[DFT (PBE)] InAlGa2Sb4 (Pmm2): cell volume = 253.1 Å³, number of atoms in the cell = 8, volume per atom = 31.64 Å³
[DFT (r2SCAN)] WMoP3N (Cm, monoclinic): cell volume (12 atoms) = 159.6 Å³
[HSE12s] La4PtIn3 (Pmm2, orthorhombic): cell volume = 248.8 Å³, number of atoms in the cell = 8
[DFT (PBEsol)] Cu3SbTe2S2 (Cmm2): cell volume (16 atoms) = 366.3 Å³
[PET-MAD-S 1.6 (machine-learned potential)] ordered In2As0.5P0.5Bi (I-4, tetragonal): cell volume (16 atoms) = 513.5 Å³, volume per atom = 32.09 Å³
[r²SCAN+rVV10] BiIn2Se4 (P4/nnc): cell volume (28 atoms) = 835.8 Å³
[DFT (PBEsol)] RhPd (P4/mmm, tetragonal): cell volume (Z = 1) = 28.22 Å³
[DFT (r2SCAN)] K2Te2O5 (P21/c): cell volume (Z = 4) = 644.4 Å³, volume per atom = 17.90 Å³
[DFT (PBE)] MnFePt3Ni3 (P-4m2, tetragonal): cell volume (Z = 1) = 106.1 Å³
[vdW-DF3-opt2] Ag2IrBr6 (P-31m, trigonal): cell volume = 239.5 Å³, number of atoms in the cell = 9, volume per atom = 26.61 Å³
[vdW-DF3-opt1] Ba3La (P-6m2, hexagonal): cell volume (Z = 1) = 194.7 Å³, volume per atom = 48.66 Å³
[PBE+U] Gd3Cu2Ga7 (R-3m, rhombohedral): cell volume (hexagonal axes, Z = 3) = 668.5 Å³
[DFT (PBE)] Heusler CeCu2In: cell volume = 308.8 Å³, number of formula units Z = 4, volume per atom = 19.30 Å³
[DFT (PBEsol)] Zr2Al5Ge (Cmmm): cell volume (Z = 2) = 273.9 Å³, volume per atom = 17.12 Å³
[MS1] pyrite-type silica (Pa-3, cubic): cell volume = 88.49 Å³, number of formula units Z = 4
[DFT (r2SCAN)] MgHgZnTe3 (Cm, monoclinic): cell volume = 389.8 Å³, number of formula units Z = 2